DFT results

We ran HSE06 on ZnNa2O2 (P21/c) and found that its lattice contribution to the thermal conductivity at 300 K, maximum over all directions (Boltzmann transport, HSE06) is 3.26 W/mK.
We ran HSE06 on HoRbTe4 (P4/nbm) and found that its lattice contribution to the thermal conductivity at 300 K, maximum over all directions (Boltzmann transport, HSE06) is 1.50 W/mK and its increase in lattice thermal conductivity on isotopic purification at 300 K (HSE06) is 0.64 %.
When double perovskite TaInBa2O6 (temperature: 300) is calculated with HSE06, the lattice contribution to the thermal conductivity at 300 K, maximum over all directions (Boltzmann transport, HSE06) is 5.59 W/mK, the mean lattice contribution to the thermal conductivity at 300 K with all elements monoisotopic (Boltzmann equation, HSE06) is 5.60 W/mK, the HSE06-BTE ratio of four-phonon to total scattering for heat-conducting modes at T = 300 K is 19.0 %, the MFP below which phonons contribute 50% of κ_lat at 300 K (HSE06, BTE) is 8.9 nm, the BTE-calculated a-axis lattice thermal conductivity κ_L at T = 300 K at the HSE06 level is 5.59 W/mK and the b-axis lattice thermal conductivity at 300 K (HSE06, phonon BTE) is 5.59 W/mK.
We ran HSE06 on ordered Cd0.5Zn0.5Se (P-4m2) (temperature: 300) and found that its lattice contribution to the thermal conductivity at 300 K, maximum over all directions (Boltzmann transport, HSE06) is 7.94 W/mK, its mean lattice contribution to the thermal conductivity at 300 K with all elements monoisotopic (Boltzmann equation, HSE06) is 8.01 W/mK, its HSE06-BTE ratio of four-phonon to total scattering for heat-conducting modes at T = 300 K is 15.4 %, its MFP below which phonons contribute 50% of κ_lat at 300 K (HSE06, BTE) is 134.3 nm, its BTE-calculated a-axis lattice thermal conductivity κ_L at T = 300 K at the HSE06 level is 7.94 W/mK and its b-axis lattice thermal conductivity at 300 K (HSE06, phonon BTE) is 7.94 W/mK.
We ran HSE06 on 2H-CuAlO2 (P63/mmc) and found that its lattice contribution to the thermal conductivity at 300 K, maximum over all directions (Boltzmann transport, HSE06) is 78.91 W/mK.
When GaGeO3 (P-31m) (temperature: 300) is calculated with HSE06, the lattice contribution to the thermal conductivity at 300 K, maximum over all directions (Boltzmann transport, HSE06) is 44.32 W/mK, the mean lattice contribution to the thermal conductivity at 300 K with all elements monoisotopic (Boltzmann equation, HSE06) is 38.36 W/mK, the HSE06-BTE ratio of four-phonon to total scattering for heat-conducting modes at T = 300 K is 2.8 %, the MFP below which phonons contribute 50% of κ_lat at 300 K (HSE06, BTE) is 282.1 nm, the BTE-calculated a-axis lattice thermal conductivity κ_L at T = 300 K at the HSE06 level is 44.32 W/mK and the b-axis lattice thermal conductivity at 300 K (HSE06, phonon BTE) is 44.32 W/mK.
When Na2PbNiO4 (C2/c) (temperature: 300) is calculated with HSE06 (remark: without scattering by spins), the lattice contribution to the thermal conductivity at 300 K, maximum over all directions (Boltzmann transport, HSE06) is 4.80 W/mK, the mean lattice contribution to the thermal conductivity at 300 K with all elements monoisotopic (Boltzmann equation, HSE06) is 3.56 W/mK, the BTE-calculated a-axis lattice thermal conductivity κ_L at T = 300 K at the HSE06 level is 3.13 W/mK, the b-axis lattice thermal conductivity at 300 K (HSE06, phonon BTE) is 2.80 W/mK and the κ_L along c at 300 K (HSE06, phonon BTE) is 4.47 W/mK.
We ran HSE06 on Mg2TiGeO6 (R3) (temperature: 300) and found that its lattice contribution to the thermal conductivity at 300 K, maximum over all directions (Boltzmann transport, HSE06) is 10.49 W/mK, its mean lattice contribution to the thermal conductivity at 300 K with all elements monoisotopic (Boltzmann equation, HSE06) is 10.31 W/mK, its HSE06-BTE ratio of four-phonon to total scattering for heat-conducting modes at T = 300 K is 3.7 %, its MFP below which phonons contribute 50% of κ_lat at 300 K (HSE06, BTE) is 51.7 nm, its BTE-calculated a-axis lattice thermal conductivity κ_L at T = 300 K at the HSE06 level is 10.49 W/mK and its b-axis lattice thermal conductivity at 300 K (HSE06, phonon BTE) is 10.49 W/mK.
When ReMo2GaO8 (Cm) (temperature: 300) is calculated with HSE06, the lattice contribution to the thermal conductivity at 300 K, maximum over all directions (Boltzmann transport, HSE06) is 18.72 W/mK, the mean lattice contribution to the thermal conductivity at 300 K with all elements monoisotopic (Boltzmann equation, HSE06) is 14.57 W/mK, the HSE06-BTE ratio of four-phonon to total scattering for heat-conducting modes at T = 300 K is 2.9 %, the MFP below which phonons contribute 50% of κ_lat at 300 K (HSE06, BTE) is 74.4 nm, the BTE-calculated a-axis lattice thermal conductivity κ_L at T = 300 K at the HSE06 level is 18.66 W/mK and the b-axis lattice thermal conductivity at 300 K (HSE06, phonon BTE) is 16.64 W/mK.